Calculated properties

When Ga3AlP4 (gallium aluminum phosphide) [P-43m] is calculated with r²SCAN, the formation energy is -0.58 eV atom⁻¹. When HfTiV4 intermetallic [F-43m] is calculated with HSE, the formation energy is 0.12 eV atom⁻¹. We ran r²SCAN on Sr2Zn2In [C2/c] and found that its formation energy is -0.37 eV atom⁻¹. When Cu2CoCrO4 (copper cobalt chromium oxide) [P-3m1] is calculated with r2SCAN+U, the formation energy is -1.39 eV atom⁻¹. We ran HSE on AuAsTe [P21/c] (remark: doubtful: it includes the strain energy of another functional's geometry) and found that its formation energy is 0.01 eV atom⁻¹. We ran r²SCAN on TlPTeO5 [P-1] and found that its formation energy is -1.67 eV atom⁻¹. When Sc6BiSb2Se3 [C2/m] is calculated with PET-MAD-S 1.6 (machine-learned potential), the formation energy is -1.41 eV atom⁻¹. We ran r2SCAN+rVV10 on NiPS [Pbcn] and found that its formation energy is -0.46 eV atom⁻¹. We ran r2SCAN+rVV10 on C12H18N8O2 [P-1] and found that its formation energy is -0.18 eV atom⁻¹. When Li7Cu5Mn12O32 (lithium copper manganese oxide) [R3] is calculated with r2SCAN+U, the formation energy is -1.81 eV atom⁻¹. When BeZn2Se2Te [P3m1] is calculated with LDA, the formation energy is -0.57 eV atom⁻¹. We ran r²SCAN on Ba4HfO6 (barium hafnium oxide) [R-3c] and found that its formation energy is -3.12 eV atom⁻¹. When Li7MnTa8O24 (lithium manganese tantalum oxide) [C2/m] is calculated with r²SCAN, the formation energy is -2.78 eV atom⁻¹. We ran r²SCAN on YCu8Ga4 intermetallic [I4/mmm] and found that its formation energy is -0.20 eV atom⁻¹. When Sc4Ni2CuZn [R-3m] is calculated with r²SCAN, the formation energy is -0.39 eV atom⁻¹. When TlCuTeS3 [P213] is calculated with r2SCAN+rVV10, the formation energy is -0.16 eV atom⁻¹. We ran r²SCAN on ZrZn intermetallic [Pnma] and found that its formation energy is -0.27 eV atom⁻¹. We ran r²SCAN on Ca3Pt4Al4 [I-43m] and found that its formation energy is -1.00 eV atom⁻¹. When BaSr3Ge2Se8 [Pm] is calculated with r²SCAN, the formation energy is -1.51 eV atom⁻¹. We ran r²SCAN on BeSi2O5 [Pnma] and found that its formation energy is -2.87 eV atom⁻¹. When Sr2MgS3 (strontium magnesium sulfide) [P-3m1] is calculated with r²SCAN, the formation energy is -2.13 eV atom⁻¹. We ran HSE on Ni3SbSn2 [P6/mmm] (remark: doubtful: it includes the strain energy of another functional's geometry) and found that its formation energy is -0.22 eV atom⁻¹. When Ca2Co2O5 [P2/c] is calculated with r2SCAN+U, the formation energy is -2.13 eV atom⁻¹. Experiment gives LaNi (Cmcm) a formation enthalpy of -49.6 kJ/mol (CrB type). When LaNi intermetallic [Cmcm] is calculated with BEEF-vdW, the formation energy is -0.36 eV atom⁻¹.